{"compound": "zinc-blende AlP", "space_group": "F-43m", "system": "+1.6% biaxial strain in the (110) plane", "method": "PBEsol", "density [g/cm³]": 2.300, "mean distance to the nearest neighbour [Å]": 2.378, "shortest distance from P to its first shell of neighbours [Å]": 2.378, "longest distance from P to its first shell of neighbours [Å]": 2.395, "strain normal to the (110) plane [%]": -0.985, "measured": "unstrained AlP (F-43m): density 2.42 g/cm³"}
{"compound": "LiScIr2", "space_group": "Fm-3m", "method": "r²SCAN", "density [g/cm³]": 12.44, "cohesive energy [eV/atom]": 5.48, "states at Fermi level [per eV per atom]": 0.38}
{"compound": "SrIr3Si2", "space_group": "P6/mmm, #191", "method": "r²SCAN", "density [g/cm³]": 11.87, "cohesive energy [eV/atom]": 6.24, "states at Fermi level [per eV per atom]": 0.32}
{"compound": "Ra2GdWO6", "space_group": "P63/mmc, #194", "method": "r²SCAN+U", "density [g/cm³]": 9.04, "energy above competing phases [meV/atom]": 46}
{"compound": "YCo2B6", "space_group": "Immm, #71", "method": "PBE", "density [g/cm³]": 5.66, "energy above competing phases [meV/atom]": 34, "cohesive energy [eV/atom]": 6.22, "states at Fermi level [per eV per atom]": 0.30}
{"compound": "NdAuBi2", "space_group": "P4/nmm, #129", "method": "r²SCAN+rVV10", "density [g/cm³]": 11.78, "energy above competing phases [meV/atom]": 53, "states at Fermi level [per eV per atom]": 0.29}
{"compound": "sodium tetrabromoaluminate", "space_group": "I-42m, #121", "method": "r²SCAN+rVV10", "density [g/cm³]": 3.20, "cohesive energy [eV/atom]": 3.24}
{"compound": "ordered Cd0.5Hg0.5Se", "space_group": "R3m, #160", "method": "PBEsol", "density [g/cm³]": 6.840, "mean distance to the nearest neighbour [Å]": 2.644, "lattice constant a [Å]": 4.329, "lattice constant c [Å]": 21.14, "mean distance from the Se site to its 4 nearest neighbours [Å]": 2.648}
{"compound": "Th2HfSi2", "space_group": "P4/mbm, #127", "method": "r²SCAN", "density [g/cm³]": 9.91, "energy above competing phases [meV/atom]": 88, "cohesive energy [eV/atom]": 6.17, "states at Fermi level [per eV per atom]": 0.73}
{"compound": "KNi4As3", "space_group": "P4/mmm", "method": "PBEsol", "density [g/cm³]": 6.08, "states at Fermi level [per eV per atom]": 0.64}
{"compound": "CsAlSiSe4", "space_group": "I-4, #82", "method": "r²SCAN+rVV10", "density [g/cm³]": 3.91, "cohesive energy [eV/atom]": 3.93}
{"compound": "ThTiO4", "space_group": "I41/amd", "method": "r²SCAN", "density [g/cm³]": 6.38, "energy above competing phases [meV/atom]": 33, "cohesive energy [eV/atom]": 7.39}